At the GFN1-xTB (tight binding) level, CuBr (Pa-3) shows a volume of the conventional unit cell of 357.0 Å³ and a number of formula units Z of 8.
According to MACE-MPA-0 (machine-learned potential), CuAlSiTe4 (#82) has a unit cell volume of 423.8 Å³ and a number of formula units Z of 2.
According to HSE06, BaPb4Te5 (#71) has a unit cell volume of 728.0 Å³, a number of formula units Z of 2 and a volume per atom of 36.40 Å³.
According to PBEsol, V2O5 (#55) (remark: doubtful: it relaxed to a cell whose proportions differ from the given one's by over 8%) has a cell volume V of 194.8 Å³ and a number of formula units Z of 2.
At the PBEsol level, SnSiO4 (C2) shows a volume of the unit cell of 434.3 Å³ and a number of atoms in the cell of 24.
According to r²SCAN, Ca3As2P (P-62m) has a volume of the conventional unit cell (Z = 2) of 306.5 Å³.
At the r2SCAN+rVV10 level, KRu2Sb2 (#139) shows a cell volume (10 atoms) of 233.5 Å³.
According to PBEsol, Zr2Co2Li (#71) has a unit cell volume (10 atoms) of 151.3 Å³.
According to r²SCAN, Pd8Cd (#139) has a cell volume (18 atoms) of 277.2 Å³.
According to r²SCAN, WMo2C2O2 (R-3m) has a volume of the conventional unit cell (hexagonal axes, 42 atoms) of 463.7 Å³ and a volume per atom of 11.04 Å³.
According to r²SCAN, Sc2Pt3Si5 (Ibam) has a volume of the conventional unit cell of 648.0 Å³ and a number of formula units Z of 4.
According to MACE-MPA-0 (machine-learned potential), Ni3Al (#225) has a unit cell volume of 181.4 Å³ and a number of atoms in the cell of 16.